Calculated properties

GGA-PBE predicts that CsCu₃Se₂ [P3̄m1, trigonal] has a density of 4.30 g/cm³, an energy above competing phases of -15 meV/atom and a cohesive energy of 3.22 eV/atom. r²SCAN gives Fe₅Se₆ [Pmm2, orthorhombic] a density of 4.86 g/cm³, an energy above competing phases of 55 meV/atom and a cohesive energy of 3.86 eV/atom. r2SCAN+rVV10 gives (NH₄)₂B₄O₇·H₂O [Cc, monoclinic] a density of 1.60 g/cm³, an energy above competing phases of 28 meV/atom and a cohesive energy of 4.86 eV/atom. r²SCAN gives TiNbC [Cmmm, orthorhombic] a density of 6.19 g/cm³, a cohesive energy of 6.89 eV/atom and a states at Fermi level of 0.45 per eV per atom. r²SCAN gives Zr₂Mo₃Co [R3̄m, rhombohedral] a density of 8.51 g/cm³, an energy above competing phases of 83 meV/atom, a cohesive energy of 5.59 eV/atom and a states at Fermi level of 0.80 per eV per atom. r2SCAN+rVV10 gives Be(N3)Cl [P2/c] a density of 1.99 g/cm³, an energy above competing phases of 298 meV/atom and a cohesive energy of 4.37 eV/atom. LAK gives SrMg2P2 [P-3m1] a density of 2.82 g/cm³ and an energy above competing phases of -129 meV/atom. r2SCAN+rVV10 gives ZnC2PH6F [P21/c] a density of 2.11 g/cm³, an energy above competing phases of 66 meV/atom and a cohesive energy of 3.74 eV/atom. r2SCAN+rVV10 predicts that Bi₄GeTe₇ [P3m1, trigonal] has a density of 7.42 g/cm³, an energy above competing phases of 12 meV/atom and a cohesive energy of 2.87 eV/atom. In experiments on Bi4GeTe7 (trigonal, P-3m1), the density is 7.638 g/cm³ (from X-ray cell). r²SCAN gives Ba₂Sr₃Cl₉ [C2, monoclinic] a density of 3.18 g/cm³, an energy above competing phases of 43 meV/atom and a cohesive energy of 4.26 eV/atom. r2SCAN+rVV10 predicts that ScNiP [Pnma, orthorhombic] has a density of 5.43 g/cm³, a cohesive energy of 5.52 eV/atom and a states at Fermi level of 0.05 per eV per atom. r²SCAN predicts that Zr₅Ga₄ [P6₃/mcm, hexagonal] has a density of 6.99 g/cm³, an energy above competing phases of 47 meV/atom, a cohesive energy of 5.04 eV/atom and a states at Fermi level of 0.95 per eV per atom. r²SCAN gives CaThNi₄ [F4̄3m, cubic] a density of 9.09 g/cm³, an energy above competing phases of 47 meV/atom, a cohesive energy of 4.70 eV/atom and a states at Fermi level of 0.29 per eV per atom. r²SCAN gives NiZr₄S₈ [P3m1, trigonal] a density of 4.12 g/cm³ and a cohesive energy of 5.60 eV/atom. r²SCAN gives EuNiGe [P21/c] a density of 7.74 g/cm³, an energy above competing phases of -42 meV/atom, a cohesive energy of 4.20 eV/atom and a states at Fermi level of 0.57 per eV per atom. r²SCAN gives MgZnGa [Pnma] a density of 5.06 g/cm³, an energy above competing phases of 25 meV/atom, a cohesive energy of 2.14 eV/atom and a states at Fermi level of 0.25 per eV per atom. GGA-PBE predicts that Li₅SeBr₃ [P3m1, trigonal] has a density of 2.79 g/cm³, an energy above competing phases of 20 meV/atom and a cohesive energy of 3.10 eV/atom. r²SCAN predicts that Ni₂SbTe [P6̄m2, hexagonal] has a density of 8.60 g/cm³, an energy above competing phases of 42 meV/atom, a cohesive energy of 3.73 eV/atom and a states at Fermi level of 0.59 per eV per atom. r²SCAN gives CoGe [Pnma, orthorhombic] a density of 8.37 g/cm³, an energy above competing phases of -91 meV/atom and a cohesive energy of 4.41 eV/atom. When CoGe (Ni3Sn4 type, C2/m) is measured, the density is 8.24 g/cm³ (pycnometric). GGA-PBE predicts that RbTaO3 [Pm-3m] has a density of 7.77 g/cm³, an energy above competing phases of 62 meV/atom and a cohesive energy of 6.21 eV/atom. r²SCAN predicts that Cs₂LuScO₄ [P3̄m1, trigonal] has a density of 6.73 g/cm³, an energy above competing phases of 74 meV/atom and a cohesive energy of 5.43 eV/atom. r2SCAN+U gives Ni(ClO₂)(SeO₄) [P1̄, triclinic] a density of 3.48 g/cm³ and an energy above competing phases of 73 meV/atom. r²SCAN gives RbTiO₂(OH) [Ama2, orthorhombic] a density of 3.26 g/cm³, an energy above competing phases of 36 meV/atom and a cohesive energy of 5.13 eV/atom. r²SCAN predicts that Ba₃PbHfO₆ [R3̄c, rhombohedral] has a density of 7.56 g/cm³ and a cohesive energy of 5.77 eV/atom.